Within AMSET without the carriers' screening of phonons (r²SCAN's bands fitted to HSE06's, with spin-orbit coupling), ordered CdSnSb₀.₅P₁.₅ (C2) is found to have a hole mobility at p = 10¹⁹ cm⁻³ and 600 K (AMSET) of 57 cm²/Vs.